Calculated properties

According to r²SCAN+U, MnCr8Hf7F48 [P-1, no. 2] has a unit cell volume of 974.7 Å³, a number of atoms in the cell of 64 and a volume per atom of 15.23 Å³.
At the DFT-PBEsol level, RhCo4Pt3 [C2/m, no. 12] shows a volume of the conventional unit cell (16 atoms) of 205.3 Å³.
According to PBE+U, Sr2EuCu8Pb3 [Pnnm] has a unit cell volume (28 atoms) of 598.4 Å³.
At the vdW-DF-cx level, BaCa3Pd2O6 [C2, no. 5] shows a unit cell volume of 342.6 Å³ and a number of formula units Z of 2.